DFT results

HSE06 predicts that Fe$_{10}$OF$_{19}$ in P1, triclinic has a maximum absolute local magnetic moment on Fe (atomic-sphere integration) of 3.87 μB and a maximum absolute local magnetic moment on O (atomic-sphere integration) of 0.24 μB.